Computed values

[r2SCAN+rVV10 with HSE06 band edges] Zn2SnO4 (010) [spinel (110)] with a NaInSe2 (10-14) overlayer: valence offset (film less substrate) = 0.867 eV, conduction offset (film less substrate) = -0.167 eV
[r2SCAN+rVV10 with HSE06 band edges] Bi2S3 (100) with a Pb2ZrTiO6 (100) [perovskite (110)] overlayer: valence offset (film less substrate) = -0.83 eV